At the PBE+U level, Mg3MnFeO5 (space group Cm, monoclinic) shows a unit cell volume (Z = 2) of 203.4 Å³ and a volume per atom of 10.17 Å³.

At the r2SCAN+rVV10 level, BiHfTaS6 (space group R3, rhombohedral) shows a unit cell volume (hexagonal axes, Z = 3) of 624.2 Å³.

At the DFT-PBE level, Fe3Ni8Si5 (space group Pm-3m, cubic) shows a volume of the unit cell of 179.0 Å³, a number of formula units Z of 1 and a volume per atom of 11.19 Å³.

According to DFT-PBEsol, rutile SnO2 (space group P42/mnm) has a unit cell volume (6 atoms) of 73.06 Å³.

According to DFT-PBEsol, Li5NiCuSi2 (space group P3m1, trigonal) has a unit-cell volume (Z = 1) of 114.3 Å³.

According to DFT-PBEsol, germania (GeO2) (space group R32, rhombohedral) has a unit cell volume (hexagonal axes) of 506.2 Å³ and a number of atoms in the cell of 27.

At the PET-MAD-S 1.6 (machine-learned potential) level, Ga5P2Sb3 (space group Imm2, orthorhombic) shows a unit-cell volume (20 atoms) of 501.6 Å³.

According to r2SCAN+rVV10, K2NpPuSe4 (space group P2/m, monoclinic) has a unit cell volume (Z = 1) of 241.0 Å³.

At the optB86b-vdW+U level, scheelite-type calcium molybdate shows a unit-cell volume (24 atoms) of 311.8 Å³.

At the DFT (LDA) level, Ir3Au (space group R-3m, rhombohedral) shows a volume of the conventional unit cell (hexagonal axes) of 173.8 Å³ and a number of atoms in the cell of 12.

According to HSEsol+SOC, TaZn3 (space group P4/mmm) has a conventional cell volume of 58.59 Å³ and a number of atoms in the cell of 4.

At the r2SCAN+rVV10 level, Ti2GeSSe5 (space group P3m1) shows a cell volume V of 196.1 Å³ and a number of formula units Z of 1.

At the WC level, rock-salt LaTe (space group Fm-3m) shows a volume of the unit cell (Z = 4) of 262.2 Å³ and a volume per atom of 32.77 Å³.

According to revPBE, In2SbAs (space group P-4m2, tetragonal) has a cell volume of 135.3 Å³ and a number of formula units Z of 1.

According to r2SCAN+U+rVV10, BiTiSiO5 (space group P1, triclinic) has a unit cell volume (Z = 10) of 1076 Å³.

According to DFT (r2SCAN), SrRh2Zn2 (space group I4/mmm, tetragonal) has a unit-cell volume (10 atoms) of 189.1 Å³ and a volume per atom of 18.91 Å³.